DFT results

Formula  Space group  Functional  Result
Pb2GeBr6  P-31m  rev-vdW-DF2  unit cell volume 302.3 Å³; number of atoms in the cell 9
NbOI2  C2  r2SCAN+D3(BJ)-ATM  unit cell volume (Z = 4) 440.6 Å³
Cr₂N  Pbcn, No. 60  PET-OMat-S (machine-learned potential)  unit cell volume 115.3 Å³; number of formula units Z 4; volume per atom 9.610 Å³
GeScSbS₄  I4̄m2, No. 119  DFT (PBEsol)  unit cell volume (Z = 2) 298.1 Å³; volume per atom 21.29 Å³